Simulation summary

r2SCAN meta-GGA gives cubic Pt₆AlSn in Fm3̄m, No. 225 a magnetic moment of 0.00 μB/formula unit.
r2SCAN meta-GGA gives monoclinic CsSbBr₆ in C2/c, No. 15 a net moment of 0.00 μB/formula unit.
r2SCAN meta-GGA gives orthorhombic ErFe₅Al₇ in Imm2, No. 44 (remark: 4f moments left out) a net moment per formula unit of 10.43 μB.
r2SCAN meta-GGA predicts that tetragonal Li₂PtH₂ in I4/mmm, No. 139 has a net magnetic moment of 0.00 μB/formula unit.
r2SCAN meta-GGA gives orthorhombic ZrNbNi₆ in Pmm2, No. 25 a net magnetic moment of 0.00 μB/formula unit.
vdW-DF2 gives AlB2-type uranium diboride a magnetic moment of 1.05 μB per formula unit.
r2SCAN meta-GGA predicts that Cu3Au-type CrPt₃ has a magnetic moment of 3.01 μB/formula unit.
r2SCAN meta-GGA gives K2Cu(SO4)2·6H2O in P21/c a net moment per formula unit of 1.00 μB.
r²SCAN+rVV10 predicts that tetragonal Zn₈SnS₈Cl₄ in P4̄2m, No. 111 has a magnetic moment of 0.00 μB per formula unit.
r²SCAN+U predicts that triclinic NaVW₂O₈ in P1, No. 1 has a magnetic moment of 2.00 μB/formula unit.
r2SCAN meta-GGA predicts that half-Heusler ScPdBi in F4̄3m, No. 216 has a net moment per formula unit of 0.00 μB.
r²SCAN+rVV10 gives trigonal Ge(SO₄)(SeO₃) in P3̄, No. 147 a magnetic moment of 0.00 μB/formula unit.